Computed values

| crystal | symmetry | system | method | remark | result |
|---|---|---|---|---|---|
| HgGa<sub>4</sub>P<sub>4</sub>Se | R3m | gallium-on-mercury antisite (Ga<sub>Hg</sub>) | hybrid DFT (HSE06) | - | transition level above valence band (+1/0) 1.63 eV; transition level below conduction band (+1/0) 0.00 eV |
| Mg<sub>3</sub>WN<sub>4</sub> | Pmn2<sub>1</sub> | niobium substitutional on tungsten (Nb<sub>W</sub>) | DD-RSH-CAM | - | transition level above valence band (+3/+2) 0.64 eV; transition level below conduction band (+3/+2) 4.93 eV; transition level above valence band (+2/0) 1.13 eV; transition level below conduction band (+2/0) 4.44 eV; transition level above valence band (0/-1) 1.19 eV; transition level below conduction band (0/-1) 4.38 eV |
| BaHI<sub>3</sub>O<sub>9</sub> | P2<sub>1</sub>/c | fluorine substitutional on oxygen (F<sub>O</sub>), at (0.34, 0.7, 0.74) on a 4e lattice site | r2SCAN with HSE06 band edges | - | transition level above valence band (+1/-1) 2.69 eV; transition level below conduction band (+1/-1) 2.05 eV |
| beta-Ga2O3 | C2/m | Cl on O's site next to Fe on Ga's site | DFT (r2SCAN) | - | transition level above valence band (+1/0) 2.46 eV |
| BaPtCl<sub>6</sub> | C2/c | potassium substitutional on barium (K<sub>Ba</sub>) | DD-RSH-CAM | further charges may be stable | transition level above valence band (0/-1) 1.43 eV; transition level below conduction band (0/-1) 3.21 eV |
| Sr<sub>2</sub>CuGaO<sub>3</sub>S | P4/nmm | lanthanum substitutional on strontium (La<sub>Sr</sub>), Wyckoff position 2c at (0.25, 0.25, 0.18) | DD-RSH-CAM | - | transition level above valence band (+1/0) 3.07 eV; transition level below conduction band (+1/0) 0.02 eV |
| beta-GaS | - | phosphorus substitutional on sulfur (P<sub>S</sub>) | r2SCAN+rVV10 with HSE06 band edges | - | transition level above valence band (0/-1) 0.53 eV; transition level below conduction band (0/-1) 1.87 eV |
| molybdenite (MoS<sub>2</sub>) | P6<sub>3</sub>/mmc | hydrogen-vacancy pair (H<sub>i</sub>–Va<sub>Mo</sub>) | DFT (r2SCAN) | v_Mo–H_i(-3) may not be converged | transition level above valence band (-2/-3) 1.11 eV |